## rhombohedral BHg₃O₃ (space group R3̄)
DFT (r2SCAN) results
cell volume (hexagonal axes, 42 atoms): 729.5 Å³
volume per atom: 17.37 Å³

## trigonal F₆InNaTi (space group P312)
MS-B86bl results
unit cell volume (9 atoms): 170.1 Å³